Computed values

Ag10Pd2Ca (space group Fmmm)
functional: DFT-r2SCAN
hull distance: 56 meV per atom
cohesive energy Ec: 3.11 eV per atom
density of states at the Fermi energy: 0.30 per eV per atom
band value of the electronic specific heat coefficient: 9.2 mJ/(mol K²)
theoretical density: 9.19 g/cc

NiZr6As2 (space group P-62m)
functional: DFT-r2SCAN
hull distance: 2 meV per atom
cohesive energy Ec: 5.77 eV per atom
density of states at the Fermi energy: 0.73 per eV per atom
band value of the electronic specific heat coefficient: 15.57 mJ/(mol K²)
theoretical density: 7.15 g/cc

Cr4SrSe8 (space group R-3m)
functional: r²SCAN+rVV10
hull distance: 42 meV per atom
cohesive energy Ec: 3.93 eV per atom
density of states at the Fermi energy: 0.41 per eV per atom
band value of the electronic specific heat coefficient: 12.5 mJ/(mol K²)
theoretical density: 4.79 g/cc

SrCa2LaTe4 (space group P2/m)
functional: r²SCAN+rVV10
hull distance: 37 meV per atom
cohesive energy Ec: 4.47 eV per atom
density of states at the Fermi energy: 0.30 per eV per atom
band value of the electronic specific heat coefficient: 5.68 mJ/(mol K²)
theoretical density: 5.08 g/cc
formation energy per atom including spin-orbit coupling: -1.889 eV per atom